With r2SCAN+rVV10, we obtain for rhombohedral GdH2Cl (R-3m) a mass per unit volume of 5.45 g cm⁻³, an energy above the lowest-energy combination of other phases of -21 meV atom⁻¹ and a cohesive energy E_c of 3.98 eV per atom.
With r2SCAN, we obtain for hexagonal YNiSi (P-6m2) a mass per unit volume of 5.36 g cm⁻³, an energy above the lowest-energy combination of other phases of 23 meV atom⁻¹, a cohesive energy E_c of 5.30 eV per atom and a DOS at E_F of 0.80 per eV per atom.
Calculations on a-SnSiOx (Sn:Si = 79:21) with r2SCAN+rVV10 (remark: a learned potential made the glass) yield a mass density ρ_m of 5.685 g cm⁻³, a Young's modulus of 109.609 GPa, a mean cation coordination number of 5.472, an average nearest-neighbor bond length of 2.001 Å and a formation energy E_f of -1.948 eV per atom.
With r2SCAN+U, we obtain for Ni2Al2O2(AsO3)(AsO4) (P-1) a mass per unit volume of 4.64 g cm⁻³ and an energy above the lowest-energy combination of other phases of 73 meV atom⁻¹.
With r2SCAN, we obtain for tetragonal Mn5ZnGa2 (I4/mmm) a mass per unit volume of 7.18 g cm⁻³.
With r2SCAN, we obtain for monoclinic NiInC (Pm) a mass per unit volume of 6.76 g cm⁻³, an energy above the lowest-energy combination of other phases of 82 meV atom⁻¹, a cohesive energy E_c of 4.95 eV per atom and a DOS at E_F of 0.37 per eV per atom.
With r2SCAN+rVV10, we obtain for tetragonal TeSe (I4/m) a mass per unit volume of 5.80 g cm⁻³.
Calculations on monoclinic CsAg2CdAlS4 (P2/c) with r2SCAN+rVV10 yield a mass per unit volume of 3.85 g cm⁻³, an energy above the lowest-energy combination of other phases of 77 meV atom⁻¹ and a cohesive energy E_c of 3.55 eV per atom.
With r2SCAN+rVV10, we obtain for a-Zr0.43Hf0.36Mg0.21O1.79 (remark: a learned potential made the glass) a mass density ρ_m of 6.732 g cm⁻³, a Young's modulus of 139.237 GPa, a mean cation coordination number of 6.139, an average nearest-neighbor bond length of 2.104 Å and a formation energy E_f of -3.574 eV per atom.
With r2SCAN+U+rVV10, we obtain for Fe6O8(OH)2·H2O (C2) a mass per unit volume of 4.51 g cm⁻³ and an energy above the lowest-energy combination of other phases of 48 meV atom⁻¹.
With r2SCAN, we obtain for half-Heusler VCoGe a mass per unit volume of 7.41 g cm⁻³ and a cohesive energy E_c of 4.80 eV per atom.
With r2SCAN, we obtain for hexagonal Sc2Ni3Ru (P63/mmc) a mass per unit volume of 7.21 g cm⁻³.
With r2SCAN+rVV10, we obtain for a-Ge0.46Se0.34Si0.15Te0.05 (remark: a learned potential made the glass) a dens. of 4.48 g cm⁻³.
Calculations on trigonal Li2SnS2 (P-3m1) with r2SCAN yield a mass per unit volume of 3.33 g cm⁻³, an energy above the lowest-energy combination of other phases of 84 meV atom⁻¹ and a cohesive energy E_c of 3.48 eV per atom.
Calculations on monoclinic W6Ge (P21/m) with r2SCAN yield a mass per unit volume of 17.51 g cm⁻³, an energy above the lowest-energy combination of other phases of 140 meV atom⁻¹, a cohesive energy E_c of 7.24 eV per atom and a DOS at E_F of 0.40 per eV per atom.
With r2SCAN+U, we obtain for Li4CuNi3(PO4)4 (Pm) a mass per unit volume of 3.89 g cm⁻³ and an energy above the lowest-energy combination of other phases of 6 meV atom⁻¹.